DFT results

[PET-OMAD-S (machine-learned potential)] hafnium niobium tungsten carbide (Hf₂Nb₂WC₅) [R3m, No. 160], R3m order with 30% unlike pairs: formation energy per atom = -0.7 eV per atom